formula	symmetry	system	method	remark	result
Mg2CdO3	P-3m1	-	DD-r2SCANH with spin-orbit coupling	-	theoretical energy band gap 4.9 eV
AgBiF₄	P4/mmm	-	DFT (r2SCAN)	-	highest LO frequency of the IR-active modes 369 cm⁻¹
Ba₂InMoO₆	R3̄m	-	r2SCAN+U	-	Mo 4d orbital occupancy per atom 3.5; centroid of the occupied Mo 4d PDOS (E_VBM = 0) -5.05 eV; O 2p orbital occupancy per atom 5.0; centroid of the occupied O 2p PDOS (E_VBM = 0) -3.61 eV
B19 TiPt	Pmma	-	HSEsol	-	spin moment of titanium 0.41 μB
AlRhSe₃	Pnma	-	DFT (r2SCAN)	-	mean atomic volume 24 Å^3/atom
KFeH₄P₄O₁₄	P1̄	-	r2SCAN+U+rVV10	-	H–O nearest-neighbor distance 1.01 Å; P–O nearest-neighbor distance 1.50 Å; Fe–O nearest-neighbor distance 1.99 Å; K–O nearest-neighbor distance 2.68 Å
TaW₄V₄	I4/mmm	-	DFT (r2SCAN)	-	incompressibility 247 GPa
Rb₄SiSe₄	P4₂/nmc	-	r2SCAN+rVV10 shifted to the HSE06 gap	-	direct absorption onset at α = 1 μm⁻¹ 3.66 eV; theoretical energy difference ΔE (absorption onset minus band gap) 0.49 eV; direct absorption onset at α = 10 μm⁻¹ 4.19 eV; α at 589 nm (direct transitions only) 0.00 per μm; η_max of an ideal 0.5 μm thick solar cell (direct transitions only) 0.9 %
Pm-3m CsPbBr3(100) on Fd-3m Si(100)	-	-	r2SCAN+rVV10	-	shortest interatomic distance across the interface 2.33 Å; interface dipole barrier -0.510 eV
SrWON2	P1	-	r2SCAN with spin–orbit coupling	The undoped crystal's own electrons and holes change the coefficient by 10 μV/K or more up to 10¹⁹ per cm³ at 900 K, and the second set's often at heavier doping and lower temperature too. Those values hang on the gap, and on giving electrons and holes the same relaxation time. r2SCAN usually makes a gap too narrow. HSE06 gives these bands a gap of 1.41 eV	undoped Seebeck coefficient at 600 K in the density-of-states scattering model -426 μV K⁻¹; undoped Seebeck coefficient at 900 K in the density-of-states scattering model -300 μV K⁻¹
CuSc₅Te₈	F4̄3m	-	r2SCAN+rVV10	-	average on-site IFC (Cu) 53 N/m; average on-site IFC (Sc) 105 N/m; average on-site IFC (Te) 94 N/m
BAl₃P₃Sb	Pmm2	-	DFT (LDA)	without LO-TO splitting	highest optical phonon frequency at Γ 556 cm⁻¹
galena (PbS)	Fm3̄m	Se-for-Pb substitution, 1 in 16	DFT (r2SCAN)	-	lattice parameter a 5.982 Å; average bond length at the dopant site (6 nearest neighbors) 3.081 Å; relative change in volume per atom 0.367 %
MgHf₂Au₃	P4/mmm	at 7.5 GPa	PET-OMat-S (machine-learned potential)	-	min. optical phonon freq. at Γ (imag. as negative) 56.62 cm⁻¹
Cs₂Sn₂Te₅	C2/c	-	r2SCAN+rVV10	-	mean atomic volume 45 Å^3/atom
NaCaSiO₃(OH)	P2₁	Ca on the Na site, in the growth that favours it most	r2SCAN with HSE06 band edges	-	E_form at the VBM (q = +1) -2.21 eV